Calculated properties

| Formula | Space group | Theory | Result |
|---|---|---|---|
| Pt3Ta3Ge2Si | P-6 | MACE-MPA-0 (machine-learned potential) | unit cell volume 143.3 Å³; number of formula units Z 1; volume per atom 15.92 Å³ |
| BaScCuTe2Se | Cmc21 | GGA-PBEsol | unit cell volume 644.6 Å³; number of formula units Z 4 |
| CdSrK2Cl6 | Fm-3m | r2SCAN meta-GGA | unit cell volume 1264 Å³; number of atoms in the cell 40; volume per atom 31.59 Å³ |
| Ba3Al4 | Immm | GGA-PBEsol | unit cell volume 472.4 Å³; number of formula units Z 2 |
| Zn4Ni3Hf | I4/mmm | GGA-PBEsol | unit cell volume (16 atoms) 212.0 Å³ |
| HfZr2TiSi4 | Pm | PET-OMat-S (machine-learned potential) | unit cell volume (16 atoms) 271.0 Å³ |
| Ba3ZnN2O | P4/mmm | PET-OMAD-S (machine-learned potential) | unit cell volume 151.0 Å³; number of atoms in the cell 7 |
| Zr5MoN6 | P-3m1 | rMS-RPBEl | unit cell volume (12 atoms) 141.0 Å³; volume per atom 11.75 Å³ |
| MnSbClF4 | P-1 | r²SCAN+rVV10 | unit cell volume 235.9 Å³; number of formula units Z 2 |
| Rb4Ta5W10N20 | Amm2 | r2SCAN meta-GGA | unit cell volume (Z = 2) 936.8 Å³ |
| VTaC2 | P6_3/mmc | r2SCAN meta-GGA | unit cell volume 80.08 Å³; number of atoms in the cell 8 |
| GaY2Si2 | C2/m | AM05 | unit cell volume (10 atoms) 197.7 Å³ |
| Ga2Al2PAs2Sb | Cm | GFN1-xTB (tight binding) | unit cell volume 375.4 Å³; number of formula units Z 2; volume per atom 23.46 Å³ |
| In2AlGa3As4Sb2 | Cm | GGA-PBEsol | unit cell volume (24 atoms) 637.3 Å³ |
| Al2LuScO6 | P-3m1 | r2SCAN meta-GGA | unit cell volume (Z = 1) 108.1 Å³ |
| Sn2OBrF | C2/m | rev-vdW-DF2 | unit cell volume 481.8 Å³; number of atoms in the cell 20 |